Calculations on GaAl4As2N3 (C2) with LDA yield a directionally averaged hole effective mass (harmonic mean) of 1.054 m0.
Calculations on Cd2Sn3O8 (C2/m) with r2SCAN+D3(BJ) (remark: doubtful) yield a directionally averaged hole effective mass (harmonic mean) of 2.841 m0.
Calculations on Sr2Sc2O5 (C2/m) with mTASK yield a directionally averaged hole effective mass (harmonic mean) of 1.461 m0.
With r2SCAN+D3(BJ), we obtain for Fr2AsOF5 (I4mm) (remark: doubtful) a directionally averaged hole effective mass (harmonic mean) of 2.809 m0.
With LDA, we obtain for BaSrAuSb (F-43m) a directionally averaged hole effective mass (harmonic mean) of 0.230 m0, an isotropic shear modulus μ (Hill approximation) of 21.09 GPa, a VRH Young's modulus of 54.66 GPa, an elastic tensor component C11 of 80.45 GPa and an elastic tensor component C12 of 26.70 GPa.
Calculations on Ag2CuPSe4 (I-4) with LAK yield a directionally averaged hole effective mass (harmonic mean) of 0.804 m0.
Calculations on KRbLiVTe4 (I-4) with r2SCAN yield a directionally averaged hole effective mass (harmonic mean) of 1.970 m0.
Calculations on KSnH (Ama2) with LDA yield a directionally averaged hole effective mass (harmonic mean) of 0.513 m0, an isotropic shear modulus μ (Hill approximation) of 10.47 GPa, a VRH Young's modulus of 26.50 GPa, a ν_VRH of 0.265 and a longitudinal sound velocity vl (polycrystalline) of 3.047 km s⁻¹.
Calculations on Mg3Mn2HgS6 (P3m1) with r2SCAN (remark: not the ground state) yield a directionally averaged hole effective mass (harmonic mean) of 0.659 m0 and a highest spin magnetic moment among all atomic sites of 4.434 Bohr magnetons.
With SG4, we obtain for cation-ordered orthorhombic ZnTiN2 a directionally averaged hole effective mass (harmonic mean) of 1.441 m0.
Calculations on Cu3VS3Se (R3m) with PBEsol yield a directionally averaged hole effective mass (harmonic mean) of 0.630 m0, an isotropic shear modulus μ (Hill approximation) of 27.50 GPa, a VRH Young's modulus of 69.17 GPa, an elastic tensor component C11 of 81.15 GPa and an elastic tensor component C12 of 27.03 GPa.
Calculations on Mg2Cd2Zn2TeSe5 (Pm) with PBEsol yield a directionally averaged hole effective mass (harmonic mean) of 0.351 m0, an isotropic shear modulus μ (Hill approximation) of 16.43 GPa, a VRH Young's modulus of 44.46 GPa, a maximum zone-centre vibrational frequency of the computational cell of 304.7 1/cm, a formation energy referenced to the R3m phases of MgCdZnTe3 and MgCdZnSe3 of 31.44 meV atom⁻¹ and a ν_VRH of 0.353.